DFT results

| Compound | Space group | Theory | Remark | Result |
|---|---|---|---|---|
| face-centered cubic rhodium | - | r²SCAN | - | volume of the conventional unit cell (4 atoms) 55.07 Å³; volume per atom 13.77 Å³ |
| PtPb | P63/mmc | PET-OMAD-S (machine-learned potential) | - | volume of the conventional unit cell (4 atoms) 87.84 Å³; volume per atom 21.96 Å³ |
| Nb3W | Pm-3n, #223 | r²SCAN | - | volume of the conventional unit cell (8 atoms) 142.1 Å³ |
| MgZnSe2 | P-4m2, #115 | r²SCAN+rVV10 | - | volume of the conventional unit cell (4 atoms) 96.80 Å³ |
| MgBe2ZnS4 | P-42m, #111 | LDA | - | volume of the conventional unit cell (8 atoms) 134.7 Å³ |
| CrCo2 | I4/mmm, #139 | PBEsol | - | volume of the conventional unit cell (Z = 2) 61.59 Å³ |
| Li5Mg2Rh2As3 | P3m1, #156 | PBE | - | volume of the conventional unit cell 176.4 Å³; number of formula units Z 1 |
| Pt4Pd | R-3m, #166 | PET-MAD-S 1.6 (machine-learned potential) | - | volume of the conventional unit cell (hexagonal axes) 229.6 Å³; number of atoms in the cell 15 |
| Ti2SiPb | Pmmm, #47 | PET-MAD-S 1.6 (machine-learned potential) | doubtful: the cell's symmetry or starting geometry may have kept it from a lower structure | volume of the conventional unit cell (Z = 1) 71.80 Å³; volume per atom 17.95 Å³ |
| Sc3MgC4 | Immm, #71 | r²SCAN | - | volume of the conventional unit cell (Z = 2) 226.9 Å³; volume per atom 14.18 Å³ |
| OsAsS | P21, #4 | r²SCAN+rVV10 | - | volume of the conventional unit cell (12 atoms) 195.8 Å³ |
| anyuiite (AuPb2) | - | MACE-MPA-0 (machine-learned potential) | - | volume of the conventional unit cell 323.0 Å³; number of formula units Z 4 |
| Y4As3Sb | Cmmm | PBEsol | - | volume of the conventional unit cell 398.9 Å³; number of formula units Z 2; volume per atom 24.93 Å³ |
| Zn2MnGeO6 | R3, #146 | r²SCAN+U | - | volume of the conventional unit cell (hexagonal axes) 294.6 Å³; number of atoms in the cell 30 |
| Li3Tl2RhO6 | C2/m, #12 | r²SCAN | - | volume of the conventional unit cell (Z = 2) 272.2 Å³ |
| Hf3Ti4Fe16Cu | P-43m, #215 | r²SCAN | - | volume of the conventional unit cell 325.7 Å³; number of formula units Z 1 |
| Ca2CoWO6 | Fm-3m, #225 | r²SCAN | - | volume of the conventional unit cell (40 atoms) 472.7 Å³ |
| Rb2TlPdCl5 | P4/nmm, #129 | r²SCAN | - | volume of the conventional unit cell 549.2 Å³; number of atoms in the cell 18 |
| CsVF3 | P63/mmc | r²SCAN+U | - | volume of the conventional unit cell 183.7 Å³; number of formula units Z 2 |
| Li5BiF8 | C2/m | PBEsol | doubtful: it relaxed to a cell whose proportions differ from the given one's by over 8% | volume of the conventional unit cell 319.5 Å³; number of atoms in the cell 28 |
| LaY3N4 | Pm-3m, #221 | AM05 | - | volume of the conventional unit cell 122.6 Å³; number of formula units Z 1 |
| RbLiCd3O4 | Cm, #8 | r²SCAN | - | volume of the conventional unit cell 278.6 Å³; number of atoms in the cell 18 |
| RuPt5 | Cmmm, #65 | SOGGA11 | - | volume of the conventional unit cell 179.2 Å³; number of formula units Z 2 |
| ScVMo2 | P2/m, #10 | PBEsol | - | volume of the conventional unit cell (Z = 1) 62.64 Å³ |
| Pt3Si | Pnma | PBE | - | volume of the conventional unit cell 242.9 Å³; number of formula units Z 4 |
| hcp ruthenium | - | PBE | - | volume of the conventional unit cell 27.51 Å³; number of atoms in the cell 2; volume per atom 13.75 Å³ |
| Ag4CdGe2S7 | Cc | r²SCAN+rVV10 | - | volume of the conventional unit cell (56 atoms) 1244 Å³ |
| CsCl-type RhIn | - | rev-vdW-DF2 | - | volume of the conventional unit cell 33.25 Å³; number of atoms in the cell 2 |
| Al2GaP2As | Imm2, #44 | GFN1-xTB (tight binding) | - | volume of the conventional unit cell (12 atoms) 263.0 Å³ |
| CuCrF6 | R-3, #148 | r²SCAN+U | - | volume of the conventional unit cell (hexagonal axes) 265.4 Å³; number of atoms in the cell 24; volume per atom 11.06 Å³ |
| PdAu4Ag3 | I4/mmm, #139 | EAM (force field) | - | volume of the conventional unit cell 264.2 Å³; number of formula units Z 2 |
| praseodymium tetraboride | P4/mbm, #127 | r²SCAN | - | volume of the conventional unit cell 219.6 Å³; number of atoms in the cell 20 |